DFT results

compound	space group	theory	absorption cross section per unit volume of a small sphere in water from 400 to 700 nm [μm²/μm³]	absorption cross section per unit volume of a small sphere in water from 700 to 1350 nm [μm²/μm³]
Ba8Rh3Pt	R-3m	r2SCAN+rVV10	23	8.6
SrPa4O10	I4/mmm	r2SCAN	1.2	12
La3PdCu2In3	P-62m	r2SCAN	17	5.1
Sc2NiP	Amm2	r2SCAN	17	5.8
Ba2PdAl3	P63/mmc	r2SCAN	16	7.6
LaNiPdSi2	I-4m2	r2SCAN	21	8.2
La2Pd5Al3	Ibam	r2SCAN	22	5.4
CaCuGe2	Cmcm	r2SCAN	18	6.5
Hf5VSb2	I4/mcm	r2SCAN	13	4.6
Zr2Rh5Sb	Pbam	r2SCAN	8.7	2.8
Ca2AgZn6	Fm-3m	r2SCAN	20	2.0
Y3Zn2Al	P-3m1	r2SCAN	14	4.3
ScFePd6	Fm-3m	r2SCAN	12	4.6
Sr3Ag4Ge4	Immm	r2SCAN	21	12
LaYSi3	Cmcm	r2SCAN	18	4.9
ScTaRu2	Pmma	r2SCAN	9.0	3.7